{"formula": "Cs2Ga2O(BO3)2", "sg": "P2_1/c", "xc": "r2SCAN shifted to the HSE06 gap", "n(0)": 1.63, "high-frequency relative permittivity": 2.65, "real refractive index (589 nm)": 1.64, "zero-frequency electronic birefringence Δn(0)": 0.014, "Δn(589 nm)": 0.015, "V-number": 60}
{"formula": "YCuMo2O8", "sg": "P1", "xc": "r2SCAN", "effective mass of holes at 18° to the b-axis [m_0]": 2.4, "m* of holes at 9° from the normal to (100) [m_0]": 3.8, "valence-band hole effective mass at an angle of 9° to c [m_0]": 7.0}
{"formula": "Hf2Cu3Ag", "sg": "P4mm", "xc": "r2SCAN", "electric field gradient Vzz at Ag [×10²¹ V/m²]": 2.78, "(Vxx − Vyy)/Vzz at the Ag site": 0.00}
{"formula": "largely disordered Au3Ba on amorphous ZrO2 with 7 O/nm² between them", "xc": "r2SCAN with HSE06 band edges", "remark": "a learned potential made the glass; doubtful", "barrier height ΦBp [eV]": 2.407}